DFT results

According to r2SCAN+U, SnFeSbO<sub>6</sub> [P4<sub>2</sub>nm] has an average electron effective mass of 5.30 m₀.
According to r2SCAN+U, LaCeAs<sub>2</sub>O<sub>8</sub> [I-4m2] has an average electron effective mass of 22.00 m₀.
According to r2SCAN+U, UNaFr<sub>2</sub>Cl<sub>6</sub> [Fm-3m] has an average electron effective mass of 0.65 m₀.
According to r²SCAN, Bi<sub>2</sub>ClF<sub>5</sub> [Immm] has an average electron effective mass of 0.47 m₀.
At the r2SCAN+rVV10 level, Sr<sub>4</sub>GeTeBr<sub>2</sub> [P2/m] shows an average electron effective mass of 0.40 m₀.
According to r2SCAN+rVV10, C<sub>4</sub>HClN<sub>2</sub>S<sub>2</sub> [P2<sub>1</sub>/c] has an average electron effective mass of 2.10 m₀.
According to r²SCAN, cesium tetrafluoroaluminate [I4/mcm] has an average electron effective mass of 0.49 m₀.
At the r2SCAN+rVV10 level, AlTlSe<sub>2</sub> [I4/mcm] shows an average electron effective mass of 0.29 m₀.